Calculated properties

| Compound | Symmetry | Case | Functional | Remark | Highest-frequency Γ mode without LO–TO splitting [cm⁻¹] |
|---|---|---|---|---|---|
| Zn2Fe3VO8 | C2/m | - | r2SCAN+U | without LO-TO splitting | 666 |
| Al4InPAs4 | No. 160 | - | DFT (r2SCAN) | without LO-TO splitting | 438 |
| RhKCs2H6 | No. 225 | - | DFT (LDA) | without LO-TO splitting | 1891 |
| Zn3PbSe3Te | No. 25 | - | DFT (PBEsol) | without LO-TO splitting | 210 |
| Ca2MgMoN4 | Pmn21 | - | DFT (r2SCAN) | without LO-TO splitting | 883 |
| CaMgO2 | No. 166 | -0.8% biaxial strain in the (0001) plane | DFT (r2SCAN) | without LO-TO splitting | 536 |
| SnHf2S4Se2 | No. 164 | +5.4% shear strain between [0001] and [1-100] | MACE-MPA-0+D3(BJ) (machine-learned potential) | without LO-TO splitting | 322 |
| In2ScRbI6 | No. 146 | - | DFT (PBEsol) | without LO-TO splitting | 195 |